Calculated properties

| formula | symmetry | case | functional | remark | result |
|---|---|---|---|---|---|
| VTiC | P3m1, #156 | - | r²SCAN | - | net spin moment 0.2 μ_B/atom |
| FeLa4OS6 | Cm, #8 | 600 K | r²SCAN | - | frequency at 50% cumulative lattice thermal conductivity for 100 nm grains 35 cm^-1; frequency at 90% cumulative lattice thermal conductivity for 100 nm grains 160 cm^-1 |
| Cu4Nb3Si4 | Immm, #71 | - | r²SCAN | - | unscreened Drude plasma energy 2.78 eV; smallest principal value of unscreened ħω_p 2.18 eV; first (lowest) plasmon energy 18.98 eV; percentage of solar radiation absorbed by an opaque slab 48 %; T_vis of a 10 nm film 21 %; hyperbolic spectral bandwidth Δ(ħω) 0.00 eV |
| Bi2ZnBaCs2 | Pmc21, #26 | - | r2SCAN+rVV10 | - | per-atom electron population of the occupied Bi(6s) states 1.8; bismuth 6s band centre (filled states only, Fermi level at zero) -10.29 eV; per-atom electron population of the occupied Bi(6p) states 4.7; bismuth 6p band centre (filled states only, Fermi level at zero) -1.53 eV |
| NiZnSr3O6 | R-3c, #167 | - | r2SCAN + spin-orbit coupling | - | hole-band spin splitting 0.00 meV; linear spin-splitting coefficient for holes 0.00 eV Å; spin splitting ΔCB 0.00 meV; spin-splitting parameter α of the conduction band 0.00 eV Å |
| InKTe2 | I4/mcm, #140 | - | Boltzmann equation in r2SCAN+rVV10 | - | r2SCAN BTE coherent share of κ_lat at room temperature 3.00 %; κph anisotropy ratio (max/min, 300 K, r2SCAN-BTE) 2.83; smallest eigenvalue of the κL tensor at room temperature (r2SCAN-BTE) 1.10 W/m·K; average frequency-normalised phonon linewidth at room temperature (Boltzmann transport, r2SCAN) 2.40 %; average lattice thermal conductivity at room temperature from the Boltzmann transport equation with r2SCAN 1.77 W/m·K |
| TaTi4C5 | I4/m, #87 | - | r²SCAN | - | dω/dP of the highest-frequency phonon 3.1 cm-1/GPa; −∂ln ν/∂ln V for the topmost phonon mode 1.23; lowest Grüneisen parameter among modes from 50 cm-1 upward 1.23; B0 278 GPa |
| RuTbSr2O6 | P21/c, #14 | 300 K | r²SCAN | - | 3rd-order/2nd-order force ratio in percent for thermal displacements with classical statistics 15; 4ph percentage of the scattering rate of heat-carrying modes 10; coherence contribution to lattice thermal conductivity in percent 13 |
| Pa2TlK3Te6 | C2/m, #12 | - | r2SCAN+rVV10 shifted to the HSE06 gap | - | theoretical blueshift of the absorption onset from the bandgap 0.49 eV; direct absorption edge (α = 10 μm⁻¹) 2.85 eV; direct absorption coefficient at 589 nm 1.5 per μm; theoretical maximum power conversion efficiency of a 0.5 μm thick solar cell from direct absorption 17.3 % |
| Zr2In3 | Fdd2 | - | r²SCAN | - | principal EFG component Vzz at the Zr site -3.49 ×10²¹ V/m²; EFG asymmetry parameter η at the Zr site 0.49; magnitude of e²qQ/h at the Zr site 14.9 MHz; Zr NQR frequency ν_NQR (highest line) 4.27 MHz |
| C6H8MnN8O4 | Pnnm | - | r2SCAN+rVV10 | - | net spin moment 0.0 μ_B/atom |
| Cd2HgO3 | Imm2 | (010) surface, 16.2 Å film | HISS+SOC | doubtful: it includes the strain energy of another functional's geometry | surface energy 0.8 J/m² |